Simulation summary

compound	space group	method	electric field gradient (EFG) V_zz at barium nuclei [×10²¹ V/m²]	quadrupole asymmetry parameter for barium	absolute value of eQV_zz/h at the barium nucleus [MHz]	highest Ba NQR frequency [MHz]	electric field gradient (EFG) V_zz at magnesium nuclei [×10²¹ V/m²]	quadrupole asymmetry parameter for magnesium
BaMg2Al2	I4/mmm	r²SCAN	7.06	0.00	40.3	20.1	-0.34	0.00